Calculated properties

formula	symmetry	theory	result
ZnLaAs	Cmcm	r²SCAN	cell volume V (Z = 4) 270.5 Å³
ZnAsS3	C2/m	PET-MAD-S 1.6+D3(BJ) (machine-learned potential)	cell volume V (Z = 4) 412.6 Å³
Sc2HfCu	P4/mmm	r²SCAN	unit cell volume (4 atoms) 80.33 Å³; volume per atom 20.08 Å³
Ga3AlAs4	Cm	GGA-PBE	cell volume V (16 atoms) 382.2 Å³; volume per atom 23.89 Å³
H4MgZnO4	C2/m	PBE+D3(BJ)	unit cell volume (20 atoms) 161.2 Å³
barium-I	-	revTPSS	volume of the unit cell (2 atoms) 123.3 Å³
PdNiCo2Fe4	Pmma	EAM (force field)	unit cell volume 191.3 Å³; number of atoms in the cell 16; volume per atom 11.96 Å³
SrBa5S2Se4	C2/m	GGA-PBEsol	unit cell volume 795.0 Å³; number of atoms in the cell 24
SnCuF6	P-1	r²SCAN	unit cell volume 104.6 Å³; number of atoms in the cell 8; volume per atom 13.07 Å³
Al6NbTi	Cmmm	LAK	unit cell volume (Z = 2) 255.0 Å³
ZnCd3Se4	P3m1	Stillinger-Weber (force field)	unit cell volume 210.6 Å³; number of formula units Z 1
Ti3N2	R-3c	r²SCAN	unit cell volume (hexagonal axes, 30 atoms) 333.6 Å³
SbAgSn2In2	P-6m2	GGA-PBEsol	cell volume V (6 atoms) 147.7 Å³; volume per atom 24.62 Å³
Mn3Rb2O4	C2/c	r²SCAN	unit cell volume (Z = 4) 568.8 Å³
CrBi7Sb24S48	P1	r2SCAN+rVV10	cell volume (Z = 1) 1994 Å³; volume per atom 24.92 Å³
CdGaCuPt	F-43m	MACE-MPA-0 (machine-learned potential)	volume of the conventional unit cell (Z = 4) 253.4 Å³; volume per atom 15.83 Å³
rutile tin dioxide	P42/mnm	DFT-LDA	volume of the unit cell (Z = 2) 71.57 Å³
manganese(III) phosphate	C2/c	r2SCAN+U	cell volume V 264.5 Å³; number of atoms in the cell 24
Nb3CuC2S2	P3m1	r²SCAN	volume of the unit cell 107.8 Å³; number of formula units Z 1
hexagonal Na3Sb	P63/mmc	RPBE	volume of the unit cell (Z = 2) 249.4 Å³
Ag2CmO4	C2/c	r²SCAN	cell volume V (28 atoms) 368.8 Å³
Sc2Sm2BaO7	P42/mnm	r²SCAN	cell volume V 672.5 Å³; number of formula units Z 4
ZnCdSeS	I212121	GGA-PBEsol	cell volume V 375.5 Å³; number of formula units Z 4
Ag7Cu	P4/mmm	r²SCAN	unit-cell volume 132.6 Å³; number of formula units Z 1